Calculated properties

At the r²SCAN+U shifted to the HSE06 gap level, orthorhombic BaVO$_3$ in C222$_1$ shows a long-wavelength refractive index of 2.40, an ion-clamped dielectric constant of 5.75, a refractive index at 589 nm of 2.70, a zero-frequency electronic birefringence Δn(0) of 0.072, a refractive-index anisotropy at 589 nm of 0.120 and a direct optical absorption onset E$_{onset}$ at 1 μm⁻¹ of 2.40 eV.